Computed values

PBE predicts that Ga3Al3PAs5 (space group P3m1, No. 156) has a volume of the unit cell of 278.0 Å³, a number of atoms in the cell of 12 and a volume per atom of 23.16 Å³.
PBE predicts that Eu4Ti3O10 (space group I4/mmm, No. 139) has a cell volume V (34 atoms) of 431.1 Å³.
PBEsol gives Fr3Cs2HBr4 (space group C2/m) a volume of the unit cell of 909.9 Å³, a number of formula units Z of 2 and a volume per atom of 45.49 Å³.
HSE06 gives Nb2PtSi2 (space group Immm, No. 71) a unit-cell volume of 151.4 Å³ and a number of atoms in the cell of 10.
r2SCAN predicts that Cs2BaS2 (space group Ibam, No. 72) has a unit cell volume (Z = 4) of 891.8 Å³.
PET-OMat-S+D3(BJ) (machine-learned potential) gives Sc3In2N5 (space group C2/m, No. 12) a volume of the unit cell (20 atoms) of 236.2 Å³ and a volume per atom of 11.81 Å³.
PET-OMAD-S (machine-learned potential) predicts that ScInN2 (space group P3m1, No. 156) has a volume of the conventional unit cell (4 atoms) of 59.07 Å³.
PET-MAD-S 1.6 (machine-learned potential) predicts that Mg2Zr2Zn (space group I4/mmm, No. 139) has a conventional cell volume of 207.0 Å³ and a number of atoms in the cell of 10.